Within hybrid DFT (HSE06), monoclinic lanthanum gallium silicide (La4Ga3Si5) in Cm, monoclinic is found to have a unit cell volume of 532.3 Å³ and a number of atoms in the cell of 24.

Within r²SCAN+rVV10, monoclinic BP2Rb3 in C2/c, monoclinic is found to have a unit cell volume of 763.0 Å³, a number of atoms in the cell of 24 and a volume per atom of 31.79 Å³.

Ta2Se5 in C2/m was studied in r²SCAN+rVV10, where its unit cell volume equals 1287 Å³ and its number of formula units Z equals 8.

cadmoindite (CdIn2S4) was studied in hybrid DFT (HSE06), where its unit cell volume equals 1295 Å³, its number of formula units Z equals 8 and its volume per atom equals 23.12 Å³.